First-principles data

NaH(100)/AlN(10-10) junction by r²SCAN+rVV10 with HSE06 band edges -> valence-band offset (NaH minus AlN) -1.10 eV, conduction-band offset (NaH minus AlN) -1.85 eV